Simulation summary

Compound  Symmetry  Method  Remark  Result  lab value
AuCu3-type LaPd3  -  r2SCAN  -  electron–phonon mass-enhancement parameter λ 0.13; partial λ of the lowest three phonon branches relative to λ_tot 39 %; superconducting transition temperature 0.00 K; Tc (anisotropic) 0.00 K; γ (with electron-phonon mass enhancement) 2.5 mJ/(K² mol of formula units); Fermi-level density of states g(EF) summed over spin 0.23 per eV per atom  Sommerfeld coefficient 0.28 mJ/(mol K²) (polycrystal, low-temperature specific heat)
TaPd  P4/nmm, no. 129  r2SCAN  -  lattice vibrational entropy at 50 K 7.4 J/(mol K); lattice vibrational entropy at 100 K 26.2 J/(mol K); lattice vibrational entropy at 200 K 55.0 J/(mol K); lattice vibrational entropy at 298 K 73.8 J/(mol K); lattice vibrational entropy at 600 K 108.0 J/(mol K); lattice vibrational entropy at 1000 K 133.4 J/(mol K)  -
L12 CoNi3  Pm-3m, no. 221  r2SCAN, harmonic, at constant volume  -  CV(298 K) from r2SCAN harmonic phonons 91.6 J/(mol K)  -
ScV3Ru4  P4/mmm  PBEsol+DMFT  -  electronic heat capacity coefficient 24.576 mJ/(mol K²)  -
L12 ZrIr3  Pm-3m, no. 221  PET-OMAD-S (machine-learned potential)  -  wavenumber of the lowest-lying optical phonon at the Brillouin zone centre (negative if imaginary) 137.8 cm^-1; linear CTE α_avg (300 K) 7.088 ppm/K; average Grüneisen parameter at 300 K 2.143; constant-pressure heat capacity at 300 K 96.64 J/(mol K); absolute entropy at 298.15 K 139.60 J/(mol K)  -
melt-quenched amorphous silver-antimony-tellurium (25 at.% Ag, 25 at.% Sb and 50 at.% Te)  -  r2SCAN+rVV10  a learned potential made the glass  phonon entropy at 300 K 6.10 k_B per atom; E_ZPE 16.5 meV per atom  -
CaScAuSn  F-43m  r2SCAN  -  formation energy relative to the convex hull 120 meV per atom; energy of cohesion 3.90 eV per atom; DOS at EF 0.46 per eV per atom; bare Sommerfeld coefficient 4.32 mJ/(mol K²); ρ 7.17 g/cm³; spin-orbit-corrected formation energy per atom -0.707 eV per atom  -
MnHf(AsO4)2  I-4m2  r2SCAN+U  -  isochoric molar heat capacity at 50 K 31 J/(mol K); isochoric molar heat capacity at 100 K 95 J/(mol K); isochoric molar heat capacity at 200 K 176 J/(mol K); isochoric molar heat capacity at 298 K 218 J/(mol K); isochoric molar heat capacity at 600 K 271 J/(mol K); isochoric molar heat capacity at 1000 K 288 J/(mol K)  -